{"formula": "BaMgPO4F", "sg": "C2/c", "xc": "HSE06", "lowest optical phonon at the zone centre (negative if imaginary) [cm⁻¹]": -28.21}
{"formula": "Kr", "sg": "Pm-3n", "case": "at 6 GPa", "xc": "HSE06+D3", "lowest optical phonon at the zone centre (negative if imaginary) [cm⁻¹]": 41.47}
{"formula": "NiAs-type TiS", "case": "-3.6% [1-100] uniaxial strain, lateral dimensions fixed", "xc": "PBEsol", "lowest optical phonon at the zone centre (negative if imaginary) [cm⁻¹]": 263.7}
{"formula": "CsNa2Bi", "sg": "Pmmn", "xc": "MACE-MPA-0 (machine-learned potential)", "lowest optical phonon at the zone centre (negative if imaginary) [cm⁻¹]": 36.60}
{"formula": "RuPb2", "sg": "No. 140", "case": "at 1.5 gigapascals", "xc": "HSE06", "lowest optical phonon at the zone centre (negative if imaginary) [cm⁻¹]": 63.47}
{"formula": "CoPd4Ga5", "sg": "No. 123", "xc": "MACE-MPA-0 (machine-learned potential)", "lowest optical phonon at the zone centre (negative if imaginary) [cm⁻¹]": 36.05}
{"formula": "ordered AgGa0.5Al0.5Se2", "sg": "No. 121", "xc": "PBEsol", "lowest optical phonon at the zone centre (negative if imaginary) [cm⁻¹]": 39.50}
{"formula": "ordered SnS0.4Se0.4Te0.2", "sg": "No. 160", "xc": "PET-OMat-S (machine-learned potential)", "lowest optical phonon at the zone centre (negative if imaginary) [cm⁻¹]": 23.56}
{"formula": "FrLaO2", "sg": "No. 194", "xc": "r2SCAN", "lowest optical phonon at the zone centre (negative if imaginary) [cm⁻¹]": 31.21, "mean electronic relative permittivity": 4.041, "long-wavelength refractive index (mean over directions)": 2.010, "birefringence (extraordinary less ordinary index)": -0.077}
{"formula": "half-Heusler TiPtGe", "case": "+2% [001] uniaxial strain, lateral dimensions fixed", "xc": "PBEsol", "lowest optical phonon at the zone centre (negative if imaginary) [cm⁻¹]": 189.5}
{"formula": "ordered Mg0.25Cd0.75Se", "sg": "No. 215", "xc": "PBEsol", "lowest optical phonon at the zone centre (negative if imaginary) [cm⁻¹]": 38.40, "mean lattice thermal conductivity at 300 K [W/(m K)]": 5.542, "mean lattice thermal conductivity at 300 K with a single isotope of each element [W/(m K)]": 5.630}
{"formula": "MAX-phase Mo2GaC", "case": "+2% [1-100] uniaxial strain, lateral dimensions fixed", "xc": "PET-OMat-S (machine-learned potential)", "lowest optical phonon at the zone centre (negative if imaginary) [cm⁻¹]": 71.14}
{"formula": "CsKGeCl6", "sg": "No. 216", "xc": "HSE06", "lowest optical phonon at the zone centre (negative if imaginary) [cm⁻¹]": 33.36}
{"formula": "YAl3O6", "sg": "No. 148", "xc": "MACE-MPA-0 (machine-learned potential)", "lowest optical phonon at the zone centre (negative if imaginary) [cm⁻¹]": 112.3}
{"formula": "ordered Ba0.5Sr0.25Ca0.25O", "sg": "No. 10", "xc": "r2SCAN", "lowest optical phonon at the zone centre (negative if imaginary) [cm⁻¹]": 63.15, "mean electronic relative permittivity": 3.787, "long-wavelength refractive index (mean over directions)": 1.946}
{"formula": "PF5", "sg": "No. 194", "case": "at 1 gigapascals", "xc": "vdW-DF2", "remark": "doubtful: the differences between the cells may be largely numerical noise or rounding", "lowest optical phonon at the zone centre (negative if imaginary) [cm⁻¹]": 87.40}